First-principles data

AlY2N3 (No. 71) by PET-OMat-S+D3(BJ) (machine-learned potential) → unit cell volume 150.5 Å³, number of atoms in the cell 12
ZnIr3Sc2 (No. 164) by HISS+SOC → unit cell volume 91.90 Å³, number of formula units Z 1
AlInAs2 (No. 160) by r2SCAN+rVV10 → unit cell volume (hexagonal axes) 303.6 Å³, number of formula units Z 3, volume per atom 25.30 Å³
Zn4MoTi (No. 123) by MACE-MPA-0 (machine-learned potential) (remark: doubtful: it relaxed to a cell whose proportions differ from the given one's by over 8%) → unit cell volume 87.86 Å³, number of atoms in the cell 6
NiTi3 (No. 121) by DFT (r2SCAN) → unit cell volume 491.5 Å³, number of formula units Z 8, volume per atom 15.36 Å³
SiS2 (No. 115) by r2SCAN+rVV10 → unit cell volume 63.21 Å³, number of formula units Z 1, volume per atom 21.07 Å³
Sr2PbO4-type SnCd2O4 by DFT (r2SCAN) → unit cell volume (Z = 2) 177.6 Å³
NiB2 (Pmmn) by hybrid DFT (HSE06) → unit cell volume (Z = 2) 46.57 Å³, volume per atom 7.761 Å³